Computed values

Calculations on Ir2Rh3Al5 (P4/mmm) with PBEsol yield a unit cell volume of 132.2 Å³, a number of formula units Z of 1 and a volume per atom of 13.22 Å³.
With r2SCAN, we obtain for hexagonal VCuSe2 (P63mc) a volume of the unit cell of 139.5 Å³, a number of formula units Z of 2 and a volume per atom of 17.44 Å³.
With PBEsol, we obtain for tetragonal Sc5PtNi4 (P4/mmm) a unit cell volume (10 atoms) of 156.7 Å³.
Calculations on cubic Ba3SrS4 (Pm-3m) with r2SCAN yield a unit-cell volume of 256.7 Å³ and a number of atoms in the cell of 8.
Calculations on Ag2CuAl (P4/mmm) with r2SCAN+SOC yield a cell volume V of 60.47 Å³ and a number of atoms in the cell of 4.
Calculations on cubic Si5C3 (P-43m) with PBEsol yield a cell volume V of 99.84 Å³, a number of atoms in the cell of 8 and a volume per atom of 12.48 Å³.
With r2SCAN, we obtain for monoclinic Sr6SSe3Te2 (C2/m) a unit-cell volume (24 atoms) of 783.9 Å³.
With PBE, we obtain for CsCl-type AlPd a unit-cell volume (2 atoms) of 29.10 Å³.
With r2SCAN+rVV10, we obtain for TmCuZnS3 (R3m) a cell volume V (hexagonal axes) of 348.8 Å³ and a number of atoms in the cell of 18.
With PBEsol, we obtain for TaNb2C3 (P-3m1) a conventional cell volume of 65.95 Å³, a number of formula units Z of 1 and a volume per atom of 10.99 Å³.
With PET-OMat-S (machine-learned potential), we obtain for GaAlNAs (R3m) a volume of the unit cell (hexagonal axes) of 402.2 Å³ and a number of atoms in the cell of 24.
With PET-OMat-S+D3(BJ) (machine-learned potential), we obtain for rhombohedral ScInN2 (R-3m) a unit cell volume (hexagonal axes) of 287.1 Å³ and a number of formula units Z of 6.
With MS-B86bl, we obtain for orthorhombic Pt3Pd3Ag3CdIn2 (Cmm2) a conventional cell volume of 396.0 Å³ and a number of atoms in the cell of 24.
With SCAN+rVV10, we obtain for cubic CuAl3 (Pm-3m) a unit cell volume of 58.17 Å³ and a number of formula units Z of 1.
Calculations on KV2Se4 (P-1) with PBE yield a volume of the conventional unit cell (14 atoms) of 351.7 Å³ and a volume per atom of 25.12 Å³.
Calculations on orthorhombic Mg3PN (Imma) with r2SCAN+rVV10 yield a volume of the conventional unit cell of 285.2 Å³ and a number of atoms in the cell of 20.
Calculations on orthorhombic Sc2CuAgTe4 (Ima2) with r2SCAN yield a unit cell volume (Z = 4) of 834.0 Å³.
With PBEsol, we obtain for orthorhombic Co5Pt4Ni (Pmmm) a unit cell volume (10 atoms) of 124.5 Å³ and a volume per atom of 12.45 Å³.
With r2SCAN+D3(BJ)-ATM+SOC, we obtain for cubic SrPd7 (Fm-3m) a unit cell volume of 520.5 Å³ and a number of atoms in the cell of 32.
Calculations on Hg4S2SeTe (Cm) with PBEsol yield a volume of the conventional unit cell of 453.2 Å³ and a number of atoms in the cell of 16.
Calculations on Cs2SrCd2S4 (C2/m) with r2SCAN yield a cell volume (18 atoms) of 552.7 Å³.
Calculations on rhombohedral Tm2Ni9Be8 (R-3m) with PBE yield a volume of the unit cell (hexagonal axes, Z = 3) of 639.0 Å³.
With AM05, we obtain for Sn2GePb5 (Cmm2) a unit cell volume (16 atoms) of 599.8 Å³.
Calculations on tetragonal Ba2HFI2 (P-4m2) with r2SCAN yield a conventional cell volume of 175.1 Å³ and a number of formula units Z of 1.